{"compound": "MgGaRhO4", "space_group": "Imma", "method": "DFT (r2SCAN)", "Ga quadrupolar coupling magnitude [MHz]": 15.5, "frequency of the uppermost Ga NQR line [MHz]": 7.94, "principal EFG component V_zz at the Rh site [×10²¹ V/m²]": -3.95, "η_Q(Rh)": 0.40}